Simulation summary

According to constrained RPA (on PBEsol's bands without spin), rhombohedral CaCuHgF7 [R-3] has a U_cRPA (frontier d bands) of 3.1 eV, an intra-atomic exchange parameter J_cRPA for the frontier d states of 0.38 eV, a U/W for the frontier d manifold in the constrained random-phase approximation of 8.53 and an ion-to-ion electron-transfer cost over the orbitals' spread due to hopping of 7.84.